Computed values

DFT-r2SCAN run on ZnAl2S4 (P-42c) finished: unit cell volume (Z = 2) = 300.2 Å³
PET-MAD-S 1.6 (machine-learned potential) run on Rb2HfBrI5 (I4mm) finished: unit cell volume = 754.7 Å³, number of atoms in the cell = 18
DFT-PBEsol run on TlAsCl4 (Cmmm) finished: unit cell volume (12 atoms) = 354.6 Å³, volume per atom = 29.55 Å³
DFT-PBEsol run on Mg7In2Ga2 (C2/m) finished: unit cell volume = 475.1 Å³, number of formula units Z = 2